r²SCAN run on K2AcPu3O12 (space group R-3m) finished: ΔEf = -2.70 eV/atom
r²SCAN run on Ra2BiScO6 (space group Fm-3m) finished: energy above the convex hull = 0.0 meV/atom, energy of cohesion = 5.23 eV/atom, theoretical density = 8.74 g cm⁻³, formation enthalpy with spin-orbit coupling = -2.551 eV/atom